Simulation summary

In4Ga3P3As4 in R3m (+1.5% uniaxial strain along [0001]) was studied in DFT (r2SCAN), where its softest optical mode frequency at q = 0 (negative if unstable) equals 30.77 cm-1.

Within DFT (PBEsol), CuPS in Pmn21 is found to have a softest optical mode frequency at q = 0 (negative if unstable) of 95.56 cm-1.